DFT results

monoclinic Sr2AuGe2 (C2/m, no. 12), Zn interstitial (Zn_i) | r2SCAN (remark: with one Au atom pushed out of its site, with the framework broken) | Eb of one added Zn atom: -0.93 eV